Calculated properties

Formula, Symmetry, System, measured, Theory, Remark, Result
ScZr2Au, "Immm, orthorhombic", -, -, r²SCAN, -, modulus of rigidity (G) 40.6 GPa; modulus of elasticity 107 GPa; Poisson ratio 0.31; volumetric mass density 8.38 g/cm^3; incompressibility K 95.0 GPa; universal elastic anisotropy index 0.34
Gd2ZrO5, "Cmcm, orthorhombic", -, -, r²SCAN, -, ΔE_hull 54 meV/atom; E_coh 7.20 eV/atom; volumetric mass density 6.23 g/cm^3
Cs4AgI3, "Cmmm, orthorhombic", external pressure of 4 GPa, -, HISS+SOC, -, V/N 44.1 Å³ per atom
Sc3ZrCo4, "P4/mmm, tetragonal", -, -, r²SCAN, -, imaginary part of the dielectric constant due to interband transitions at 0.5 eV 11; imaginary part of the dielectric constant due to interband transitions at 0.75 eV 5.8; imaginary part of the dielectric constant due to interband transitions at 1 eV 11; imaginary part of the dielectric constant due to interband transitions at 1.25 eV 14; imaginary part of the dielectric constant due to interband transitions at 1.5 eV 13; imaginary part of the dielectric constant due to interband transitions at 2 eV 16
Zr3V3C, "Fd-3m, cubic", -, -, r²SCAN, -, Zr root mean square displacement (1D RMSD) at 298 K 0.072 angstrom; V root mean square displacement (1D RMSD) at 298 K 0.092 angstrom; C root mean square displacement (1D RMSD) at 298 K 0.075 angstrom
La3Co2Si4, "C2/m, monoclinic", -, -, r²SCAN, -, worst-axis ρ0λ 43.0 ×10⁻¹⁶ Ω m²
TiTaVRh, "P4mm, tetragonal", -, -, r²SCAN, -, DOS at EF with SOC 0.54 per eV per atom; E_coh with spin-orbit coupling 5.93 eV/atom
beta-UO2(SO4), P21/c, -, "formation enthalpy -1845.6 kJ/mol, or -2.391 eV/atom (β, 298.15 K, solution calorimetry); UO2(SO4) (phase not stated): density 5.24 g/cm³", r²SCAN, -, ΔE_hull 0.0 meV/atom; E_coh 5.55 eV/atom; volumetric mass density 4.89 g/cm^3; energy of formation including the spin-orbit interaction -2.379 eV/atom
Bi4Se5S, C2/m, -, -, HSE06 + spin-orbit coupling, -, "σ/τ (undoped, 300 K) 0.68 ×10¹⁸ per Ω m s; σ/τ (undoped, 600 K) 3.4 ×10¹⁸ per Ω m s; σ/τ (undoped, 900 K) 8.0 ×10¹⁸ per Ω m s"
Li15Ta16O48, "R3, rhombohedral", -, -, HSE06, -, calculated band gap Eg 0.00 eV
Cu2MgTiS4, "I-42m, tetragonal", Zn at the Cu position, -, r²SCAN with HSE06 band edges, further charges may be stable, unpaired-spin count for q = +1 0.00; unpaired-spin count for q = 0 1
RbZn4P2As, "P4/mmm, tetragonal", -, -, LDA, -, lowest optical-branch frequency at the BZ center (negative for an imaginary mode) -82.99 1/cm
Y2FeIr5B2, "P4/mbm, tetragonal", (311) surface plane, -, r²SCAN, -, surface energy 1.97 J m⁻²
FeAl15C12, "R3m, rhombohedral", -, -, r²SCAN, -, bulk modulus K 170 GPa
V2Mn, "I4/mmm, tetragonal", -, -, HSE06, -, lowest optical-branch frequency at the BZ center (negative for an imaginary mode) 251.5 1/cm
C18H17N3OS, "P-1, triclinic", -, -, r²SCAN+rVV10, -, ΔE_hull 183 meV/atom; E_coh 5.04 eV/atom; volumetric mass density 1.45 g/cm^3
Y2C2F, "C2/c, monoclinic", -, -, r²SCAN, -, "color coordinate L* 64; CIELAB red-green coordinate a* -3; yellowness (b*) 1; CIE 1976 a,b chroma 4"
AgCo2GaF8, "C2/m, monoclinic", -, -, r²SCAN+U, -, net magnetic moment μ 0.00 μ_B/atom
Mn2N, P63/mmc, +1.2% biaxial strain in the (0001) plane, -, r²SCAN, -, lowest optical-branch frequency at the BZ center (negative for an imaginary mode) 167.0 1/cm
HfPdIn, "P31m, trigonal", -, -, r²SCAN, -, average DOS within approximately ±0.4 eV of the Fermi level 0.431 states/eV per atom
bismuth tantalate, "Pnna, orthorhombic", Ta antisite on the Bi site, -, r²SCAN with HSE06 band edges, -, unpaired-spin count for q = +2 0.00; unpaired-spin count for q = 0 0.00; unpaired-spin count for q = -1 1; unpaired-spin count for q = -2 0.00
KTlTiO3, C2/c, -, -, r²SCAN, -, calculated band gap Eg 3.15 eV
CdZn4S5, "R3m, rhombohedral", in the unit cell of CdZn4Se5, -, PBEsol, -, lowest optical-branch frequency at the BZ center (negative for an imaginary mode) 42.08 1/cm
Ru2TaGe, "I4/mmm, tetragonal", -, -, r²SCAN, -, number of electrons in occupied 4d states per Ru atom 7.4; mean energy of the filled ruthenium 4d states measured from the Fermi level -3.04 eV; number of electrons in occupied 5d states per Ta atom 3.7; mean energy of the filled tantalum 5d states measured from the Fermi level -3.74 eV; number of electrons in occupied 4s states per Ge atom 1.3; mean energy of the filled germanium 4s states measured from the Fermi level -10.34 eV